GdTeBr (Pmmn)
functional: r2SCAN+rVV10
effective mass of electrons in the layer plane: 2.5 mₑ
electron effective mass m_n* (density of states): 4.3 mₑ
effective density of states for electrons at room temperature: 2.2e+20 cm^-3
energy separation to the next conduction band of the same spin: 0.00 eV
hole effective mass: 0.61 mₑ
effective hole mass in the layer plane: 0.41 mₑ